compound & theory & remark & result \\
\hline
fcc Au(111)/monoclinic BiVO$_4$(110) interface & r²SCAN+rVV10 & this method failed a lab check: work of separation & work of separation 0.620 J/m² \\
CrB-type NiB(010)/cubic CdSe(110) interface & r²SCAN+rVV10 & this method failed a lab check: work of separation & work of separation 0.96 J/m² \\
monoclinic As$_2$Te$_3$(001)/cubic K$_2$SnCl$_6$(110) interface & r²SCAN+rVV10 & - & work of separation 0.14 J/m²; shortest distance across 3.19 Å; interface dipole 0.01 eV \\
P6/mmm TaB2(10-12) on I-42m Cu2CdGeTe4(001) & r²SCAN+rVV10 & this method failed a lab check: work of separation & work of separation 2.09 J/m² \\
I4/mmm Y2BiO2(101) on Imm2 SrSi6N8(010) & r²SCAN+rVV10 & this method failed a lab check: work of separation & work of separation 1.49 J/m² \\
C2/m Sr2Ru3O10(100) on F-43m AlAs(110) & r²SCAN+rVV10 & this method failed a lab check: work of separation & work of separation 2.00 J/m² \\
Ta(110) in contact with BeO(11$\bar{2}$0) & r²SCAN+rVV10 & this method failed a lab check: a work of adhesion's change between two substrates & work of separation 1.34 J/m²; work of adhesion (at most twice the metal's surface energy) 1.34 J/m²; contact angle 122 degrees \\
cubic RuAl(110)/hexagonal TaSi$_2$(0001) interface, lattice match 2 & r²SCAN+rVV10 & - & work of separation 4.95 J/m²; shortest distance across 2.31 Å; contact potential 0.602 eV \\
cubic ZnS(100)/tetragonal ZnSiAs$_2$(100) interface, lattice match 3 & r²SCAN+rVV10 & - & work of separation 2.50 J/m²; shortest distance across 2.34 Å \\
orthorhombic ZrPtGe(100)/cubic PbTiO$_3$(100) interface & r²SCAN+rVV10 & this method failed a lab check: work of separation & work of separation 3.53 J/m² \\
I4/mmm VNi3(101) on P63/mmc RhTe(10-11) & r²SCAN+rVV10 & - & work of separation 3.72 J/m²; shortest distance across 2.34 Å; contact potential 0.273 eV \\
Cu(001) in contact with OsB$_2$(210) & r²SCAN+rVV10 & - & work of separation 3.08 J/m²; work of adhesion (at most twice the metal's surface energy) 3.08 J/m²; contact angle 58 degrees; spacing 1.14 Å \\
CuZn(110) in contact with Ta-ended tungsten carbide-structured TaN(10$\bar{1}$2) & r²SCAN+rVV10 & - & work of separation 3.40 J/m²; work of adhesion (at most twice the metal's surface energy) 3.23 J/m²; contact angle 0 degrees; spacing 1.78 Å \\
tetragonal WSi$_2$(001)/cubic BN(100) interface & r²SCAN+rVV10 & this method failed a lab check: work of separation & work of separation 2.78 J/m² \\
cubic VH$_2$(111)/hexagonal AlN(0001)A interface, lattice match 3 & r²SCAN+rVV10 & this method failed a lab check: work of separation & work of separation 2.41 J/m² \\
α-Mg$_3$Sb$_2$(10$\bar{1}$1)/orthorhombic BiF$_3$(101) interface & r²SCAN+rVV10 & - & work of separation 0.85 J/m²; shortest distance across 1.90 Å; interface dipole -0.27 eV \\